{"compound": "chalcopyrite CuInS2", "system": "temperature: 300", "method": "Boltzmann equation in r2SCAN+rVV10", "mean phonon thermal conductivity κph at 300 K calculated using r2SCAN with van der Waals corrections [W/(m·K)]": 9.92, "lattice contribution to the thermal conductivity along the least conducting axis at 300 K, calculated by solving the BTE with the r²SCAN functional [W/(m·K)]": 9.59, "lattice thermal conductivity anisotropy ratio κ_max/κ_min at 300 K (BTE, r2SCAN)": 1.10, "mean fractional phonon linewidth at T = 300 K from r²SCAN Boltzmann transport calculations [%]": 1.72, "proportion of κL due to wave-like phonon tunnelling at 300 K (Boltzmann equation, r2SCAN) [%]": 1.61, "experimental value": "thermal conductivity 0.037 W/(cm K) (chalcopyrite)"}
{"compound": "zinc-blende ZnS", "system": "temperature: 300", "method": "Boltzmann equation in r2SCAN+rVV10", "mean phonon thermal conductivity κph at 300 K calculated using r2SCAN with van der Waals corrections [W/(m·K)]": 38.3, "lattice contribution to the thermal conductivity along the least conducting axis at 300 K, calculated by solving the BTE with the r²SCAN functional [W/(m·K)]": 38.32, "lattice thermal conductivity anisotropy ratio κ_max/κ_min at 300 K (BTE, r2SCAN)": 1.00, "mean fractional phonon linewidth at T = 300 K from r²SCAN Boltzmann transport calculations [%]": 1.53, "proportion of κL due to wave-like phonon tunnelling at 300 K (Boltzmann equation, r2SCAN) [%]": 1.14, "experimental value": "thermal conductivity 27 W/(m K) (m-ZnS grade)"}
{"compound": "sulvanite (Cu3VS4)", "system": "temperature: 300", "method": "Boltzmann equation in r2SCAN+rVV10", "mean phonon thermal conductivity κph at 300 K calculated using r2SCAN with van der Waals corrections [W/(m·K)]": 10.7, "lattice contribution to the thermal conductivity along the least conducting axis at 300 K, calculated by solving the BTE with the r²SCAN functional [W/(m·K)]": 10.75, "lattice thermal conductivity anisotropy ratio κ_max/κ_min at 300 K (BTE, r2SCAN)": 1.00, "mean fractional phonon linewidth at T = 300 K from r²SCAN Boltzmann transport calculations [%]": 1.43, "proportion of κL due to wave-like phonon tunnelling at 300 K (Boltzmann equation, r2SCAN) [%]": 1.15}